Simulation summary

## Rb2AsOF5 (No. 107)
DFT (PBEsol) results
cell volume V: 315.9 Å³
number of atoms in the cell: 18
volume per atom: 17.55 Å³

## Y4Al3Zn3 (Amm2)
PET-MAD-S 1.6 (machine-learned potential) results
cell volume V (Z = 2): 438.3 Å³

## Ga6RhCa (No. 123)
DFT (r2SCAN) results
cell volume V: 147.8 Å³
number of atoms in the cell: 8

## GaNbC2 (P63mc)
PET-OMat-S (machine-learned potential) results
cell volume V: 110.7 Å³
number of formula units Z: 2
volume per atom: 13.84 Å³